Within r2SCAN, Ta₅Ni (C2/m, monoclinic) is found to have a shortest Ta–Ni distance of 2.76 Å and a shortest Ta–Ta bond length of 2.78 Å.
Ti3PdZn2 (P4mm) was studied in r2SCAN, where its number of 3d electrons per titanium atom in filled states equals 3.0, its occupied Ti 3d band center relative to the Fermi level equals -1.45 eV, its number of 4d electrons per palladium atom in filled states equals 9.3, its occupied Pd 4d band center relative to the Fermi level equals -3.84 eV, its number of 3d electrons per zinc atom in filled states equals 9.9 and its occupied Zn 3d band center relative to the Fermi level equals -7.37 eV.
Within r2SCAN, Ag₄Zn₂InGa (Cmmm, orthorhombic) (+1.5% [001] uniaxial strain) (remark: without LO-TO splitting) is found to have a top zone-centre optical mode of 170 cm-1.
non-crystalline Zr₀.₅Ta₀.₂₈Nb₀.₂₂O₂.₂₅ was studied in r2SCAN+rVV10 (remark: a learned potential made the glass), where its high-frequency dielectric constant equals 4.58 and its εs equals 21.8.